First-principles data

When K3Y2CrSe6 (#12) is calculated with r2SCAN+rVV10, the average Bader charge of K is 0.79 e, the average Bader charge of Y is 1.96 e, the average Bader charge of Cr is 1.32 e and the average Bader charge of Se is -1.27 e.
When Rb2O2H2SeCl4 (#36) is calculated with r²SCAN (remark: signs depend on the cell's orientation), the frequency-doubling coefficient d32 is -1.85 pm/V, the frequency-doubling coefficient d31 is -1.43 pm/V and the frequency-doubling coefficient d33 is 0.38 pm/V.